Calculated properties

rVV10 predicts that C14H8Te2 [P21/c] has a unit cell volume (48 atoms) of 613.6 Å³ and a volume per atom of 12.78 Å³.
PET-MAD-S 1.6 (machine-learned potential) predicts that KAgBr2 [P-3m1] has a unit cell volume (4 atoms) of 117.4 Å³.
DFT (r2SCAN) gives Ta6Mo [I4/mmm] a volume of the conventional unit cell (Z = 2) of 247.2 Å³.
rev-vdW-DF2 predicts that α-tin selenide has a unit cell volume of 219.7 Å³, a number of atoms in the cell of 8 and a volume per atom of 27.46 Å³.